tetragonal Au4Ca5Ge (space group P4/mmm, tetragonal) by DFT-r2SCAN → 400–700 nm absorption cross section per volume of a sphere in water in the small-particle limit 39 μm²/μm³, 700–1350 nm absorption cross section per volume of a sphere in water in the small-particle limit 3.6 μm²/μm³
orthorhombic CuAu7 (space group Cmmm, orthorhombic) by DFT-PBEsol → softest optical mode frequency at q = 0 (negative if unstable) 40.79 cm^-1
monoclinic PaCrBa2S6 (space group P21/c, monoclinic) by DFT-r2SCAN → principal EFG component V_zz at the Ba site -3.57 ×10²¹ V/m², asymmetry parameter of the electric field gradient at Ba 0.84, unsigned quadrupole coupling constant (QCC) of Ba 20.4 MHz, highest zero-field quadrupole resonance frequency of the Ba nuclei 11.3 MHz, principal EFG component V_zz at the Cr site 0.068 ×10²¹ V/m², asymmetry parameter of the electric field gradient at Cr 0.96
orthorhombic TiGe5 (space group Cmcm, orthorhombic) by DFT-r2SCAN → ρ 5.80 g/cm³, energy above the convex hull of competing phases 197 meV per atom, cohesive energy (E_coh) 4.04 eV per atom, density of states at the Fermi level 0.27 per eV per atom
tetragonal Pd3YSr2Sb4 (space group P-4m2, tetragonal) by r2SCAN+rVV10 → wavelength of the dip in R(λ) 630 nm, reflectance at the dip minimum 34 %
tetragonal AuReNb2 (space group P4/nmm, tetragonal) by DFT-r2SCAN → net magnetization 0.0 μB/atom
Ag5Cl8 (space group C2/m) by r2SCAN+rVV10 → DOS at the Fermi level 0.44 per eV per atom
trigonal FeCeBr6 (space group P-31m, trigonal) by r2SCAN+U+rVV10 → energy offset ΔE to the next same-spin valence band 0.00 eV
tetragonal Zr2Si2TeS (space group P4mm, tetragonal) by DFT-r2SCAN → CIELAB lightness 70, CIELAB a* (+ red, − green) 0.00, b* value -1, colour coordinate C* (CIELAB) 1
CdAs2 (space group I4122) by r2SCAN+D4 → calculated Kane parameter E_p for the transition across the lowest direct bandgap 3.21 eV
YAgZn2 (space group Cmcm) by DFT-r2SCAN → second-order elastic constant C44 18.8 GPa, second-order elastic constant C55 42.3 GPa, second-order elastic constant C66 12.6 GPa
ML BiOBr in contact with TiN(100) by r2SCAN+rVV10 with HSE06 band edges (remark: this method failed a lab check: a barrier's change between two contacts, against spectra) → p-type barrier height 3.84 eV
rhombohedral MnBi3Na4Se8 (space group R-3m, rhombohedral) by r2SCAN+rVV10 → occupied Se 4p band centre relative to E_F -2.17 eV
SiAs (space group P63/mmc), temperature: 300 by Boltzmann equation in PET-MAD, on a structure that the potential relaxed and DFT didn't → off-diagonal fraction κ_OD/κ_L at 300 K (phonon Boltzmann transport, MLFF) 0.02 %, Γ_4ph/Γ_total of heat-carrying modes (300 K, BTE, ML potential) 13.2 %, MFP below which phonons contribute 50% of κ_lat at 300 K (ML potential, BTE) 339.1 nm, lattice contribution to the a-axis thermal conductivity at 300 K (MLFF + BTE) 135.72 W m-1 K-1, phononic thermal conductivity κ_ph parallel to the crystallographic b axis at 300 K from the BTE with a machine learning potential (MLP) 135.72 W m-1 K-1, lattice thermal conductivity along the c axis at 300 K (BTE, MLIP) 7.85 W m-1 K-1
orthorhombic IrRh2 (space group Cmcm, orthorhombic) by DFT-r2SCAN → ΔE_f 0.0 eV per atom
film of I41/a CaMoO4(101) on C2/c GdNbO4(110), coincidence cell 2 by r2SCAN+rVV10 with HSE06 band edges (remark: 4f levels left out) → VBM of CaMoO4 relative to GdNbO4 -0.266 eV, CBM of CaMoO4 relative to GdNbO4 -0.633 eV
hexagonal Ga3PdPt2Mg3 (space group P-62m, hexagonal), (10-10) surface plane, 12.0 Å thin film by HSEsol (remark: doubtful: it includes the strain energy of another functional's geometry) → surface formation energy 1.4 J/m2
wurtzite-stannite MgCu2SiS4, Cu_i migration, ion charge: 1, path: the easiest by r2SCAN on a learned potential's paths → migration barrier 0.13 eV
trigonal In2Pd2MgBa (space group P-3m1, trigonal) by PET-OMAD-S (machine-learned potential) → softest optical mode frequency at q = 0 (negative if unstable) 53.57 cm^-1
VRuPt2 (space group P4/mmm), on the lattice of VFePt2 by DFT-r2SCAN → softest optical mode frequency at q = 0 (negative if unstable) 45.38 cm^-1
Pm-3m VRh3(111) on P63/mmc Ta2AlC(0001) by r2SCAN+rVV10 → W_sep 6.05 J/m2, shortest interfacial contact distance 2.53 Å, ΔΦ (VRh3 relative to Ta2AlC) 0.0293 eV
monoclinic AlLaBaO4 (space group P21/m, monoclinic) by DFT-r2SCAN → principal EFG component V_zz at the Ba site -11.0 ×10²¹ V/m², asymmetry parameter of the electric field gradient at Ba 0.10, unsigned quadrupole coupling constant (QCC) of Ba 62.8 MHz, highest zero-field quadrupole resonance frequency of the Ba nuclei 31.5 MHz, principal EFG component V_zz at the La site 12.4 ×10²¹ V/m², asymmetry parameter of the electric field gradient at La 0.85
trigonal TiSi3C4 (space group P3m1, trigonal), under uniaxial strain of +0.8% in the [0001] direction by DD-RSH-CAM → calculated direct gap E_g,dir 2.218 eV
CuMgP2O7 (space group P21/c) by r2SCAN+U → ρ 3.67 g/cm³, energy above the convex hull of competing phases -12 meV per atom